According to GGA-PBEsol, BaIn3Sn (space group I4mm, no. 107) has a total magnetic moment per formula unit of 0.00 μB.

At the r²SCAN level, L21 ScPd2Al shows a net magnetic moment per f.u. of 0.00 Bohr magnetons.

At the r2SCAN+rVV10 level, Tl3U3VS8 (space group R-3m, no. 166) shows a M_tot of 10.00 μB per formula unit.

At the r²SCAN level, Ca3MgSi2O8 (space group C2/c, no. 15) shows a net magnetic moment of 0.00 μB per formula unit.

According to HSEsol, Gd2Au2In (space group P4/mbm, no. 127) has a net moment per formula unit of 15.01 μB.

According to r2SCAN+rVV10, ScInSe2 (space group R3m, no. 160) has a total spin moment per formula unit of 0.00 μB.

According to HSE, Rb2MoH4Br2 (space group I4/mmm, no. 139) (remark: another spin order may be lower) has a magnetic moment per formula unit of 2.00 μB.

At the LDA (VWN) level, FeCo2In4 (space group I4/mmm, no. 139) (remark: doubtful) shows a magnetic moment per formula unit of 0.14 μB.

At the GGA-PBEsol level, Mn2Zr3S8 (space group C2/m) (remark: other calculations of this phase find no net moment) shows a total magnetic moment per formula unit of 9.39 μB.

According to GGA-PBEsol, Hf2Ir2Co2ZnIn (space group P-4m2, no. 115) (remark: other calculations of this phase find no net moment) has a magnetic moment per formula unit of 1.07 μB.

According to vdW-DF3-opt2, VMoO5 (space group P4/n) (remark: in its own antiferromagnetic order) has a magnetic moment of 0.00 μB/formula unit.

At the r2SCAN+rVV10 level, TmAgTe2 (space group P-3m1, no. 164) (remark: 4f moments left out) shows a M_tot of 0.00 μB per formula unit.

According to r2SCAN+U, Si4O7 (space group R-3, no. 148) has a total magnetic moment per formula unit of 0.00 μB.

At the HSE level, CrTi2O6 (space group P42/mnm) (remark: the magnetic order is undecided) shows a net moment per formula unit of 2.00 μB.

According to r2SCAN+rVV10, Sr3Mg3Te2O12 (space group Ia-3d, no. 230) has a net moment of 0.00 μB/formula unit.

At the BLYP level, CePt (space group Cmcm, no. 63) (remark: in its own antiferromagnetic order) shows a total magnetic moment per formula unit of 0.00 μB.